KMgSb in P4/nmm by Boltzmann equation in r²SCAN+rVV10 -> coherence fraction κ$_C$/(κ$_P$ + κ$_C$) at 300 K from r2SCAN BTE calculations 1.67 %, κ$_L$,max/κ$_L$,min at 300 K (r2SCAN, BTE) 2.85, lowest principal lattice thermal conductivity at 300 K from the phonon Boltzmann equation with r2SCAN force constants 1.88 W/(m·K), average phonon linewidth-to-frequency ratio at 300 K from the Boltzmann transport equation with r2SCAN 1.33 %, Tr(κ$_L$)/3 at 300 K from DFT (r2SCAN) and the Boltzmann transport equation 4.20 W/(m·K)
Ag$_2$MgSiTeS$_3$ in Cm by Boltzmann equation in r²SCAN -> coherence fraction κ$_C$/(κ$_P$ + κ$_C$) at 300 K from r2SCAN BTE calculations 19.11 %, κ$_L$,max/κ$_L$,min at 300 K (r2SCAN, BTE) 2.13, lowest principal lattice thermal conductivity at 300 K from the phonon Boltzmann equation with r2SCAN force constants 0.53 W/(m·K), average frequency-normalised phonon broadening at 300 K at the r2SCAN level 5.8 %, Tr(κ$_L$)/3 at 300 K from DFT (r2SCAN) and the Boltzmann transport equation 0.76 W/(m·K)
chalcopyrite BeSiAs$_2$ by Boltzmann equation in r²SCAN+rVV10 -> coherence fraction κ$_C$/(κ$_P$ + κ$_C$) at 300 K from r2SCAN BTE calculations 0.33 %, κ$_L$,max/κ$_L$,min at 300 K (r2SCAN, BTE) 1.02, lowest principal lattice thermal conductivity at 300 K from the phonon Boltzmann equation with r2SCAN force constants 126.35 W/(m·K), average phonon linewidth-to-frequency ratio at 300 K from the Boltzmann transport equation with r2SCAN 0.20 %, average κ$_{lat}$ (r2SCAN+vdW, 300 K) 127.2 W/(m·K)
Pb$_2$Lu$_2$O$_7$ in Fd$\bar{3}$m by Boltzmann equation in r²SCAN -> coherence fraction κ$_C$/(κ$_P$ + κ$_C$) at 300 K from r2SCAN BTE calculations 20.70 %, κ$_L$,max/κ$_L$,min at 300 K (r2SCAN, BTE) 1.00, minimum over directions of the r2SCAN lattice thermal conductivity (LTC) at 300 K 2.72 W/(m·K), average phonon linewidth-to-frequency ratio at 300 K from the Boltzmann transport equation with r2SCAN 6.18 %, Tr(κ$_L$)/3 at 300 K from DFT (r2SCAN) and the Boltzmann transport equation 2.72 W/(m·K)
Ag2MgSiTeSe3 in Cm by Boltzmann equation in r²SCAN -> coherence fraction κ$_C$/(κ$_P$ + κ$_C$) at 300 K from r2SCAN BTE calculations 18.04 %, κ$_L$,max/κ$_L$,min at 300 K (r2SCAN, BTE) 1.53, lowest principal lattice thermal conductivity at 300 K from the phonon Boltzmann equation with r2SCAN force constants 0.58 W/(m·K), average frequency-normalised phonon broadening at 300 K at the r2SCAN level 5.8 %, Tr(κ$_L$)/3 at 300 K from DFT (r2SCAN) and the Boltzmann transport equation 0.74 W/(m·K)
CsIn$_5$S$_8$ in C2/m by Boltzmann equation in r²SCAN+rVV10 -> coherence fraction κ$_C$/(κ$_P$ + κ$_C$) at 300 K from r2SCAN BTE calculations 28.26 %, κ$_L$,max/κ$_L$,min at 300 K (r2SCAN, BTE) 1.85, lowest principal lattice thermal conductivity at 300 K from the phonon Boltzmann equation with r2SCAN force constants 0.71 W/(m·K), average phonon linewidth-to-frequency ratio at 300 K from the Boltzmann transport equation with r2SCAN 5.30 %, Tr(κ$_L$)/3 at 300 K from DFT (r2SCAN) and the Boltzmann transport equation 0.91 W/(m·K)
CaBi$_4$O$_9$ in P2/c by Boltzmann equation in r²SCAN -> coherence fraction κ$_C$/(κ$_P$ + κ$_C$) at 300 K from r2SCAN BTE calculations 29.33 %, κ$_L$,max/κ$_L$,min at 300 K (r2SCAN, BTE) 1.34, lowest principal lattice thermal conductivity at 300 K from the phonon Boltzmann equation with r2SCAN force constants 1.37 W/(m·K), average phonon linewidth-to-frequency ratio at 300 K from the Boltzmann transport equation with r2SCAN 4.31 %, r2SCAN direction-averaged lattice thermal conductivity κ$_L$ at 300 K 1.54 W/(m·K)
BaSr$_2$O$_3$ in P$\bar{3}$m1 by Boltzmann equation in r²SCAN -> coherence fraction κ$_C$/(κ$_P$ + κ$_C$) at 300 K from r2SCAN BTE calculations 6.23 %, maximum-to-minimum directional phonon thermal conductivity ratio at 300 K from the r²SCAN functional 1.02, minimum over directions of the r2SCAN lattice thermal conductivity (LTC) at 300 K 4.15 W/(m·K), average frequency-normalised phonon broadening at 300 K at the r2SCAN level 3.8 %, Tr(κ$_L$)/3 at 300 K from DFT (r2SCAN) and the Boltzmann transport equation 4.21 W/(m·K)
Ti4InAlN2 in P-3m1 by Boltzmann equation in r²SCAN -> coherence fraction κ$_C$/(κ$_P$ + κ$_C$) at 300 K from r2SCAN BTE calculations 0.74 %, average frequency-normalised phonon broadening at 300 K at the r2SCAN level 0.6 %